Calculations on Ga4NPAs2 (R3m) with PET-OMat-S (machine-learned potential) yield a conventional cell volume (hexagonal axes) of 478.1 Å³, a number of formula units Z of 3 and a volume per atom of 19.92 Å³.